Simulation summary

compound; space group; functional; interband ε2 (0.5 eV); interband ε2 (0.75 eV); interband ε2 (1 eV); interband ε2 (1.25 eV); interband ε2 (1.5 eV); interband ε2 (2 eV)
MgCo4B4; P42/nmc; DFT-r2SCAN; 49; 32; 27; 29; 31; 24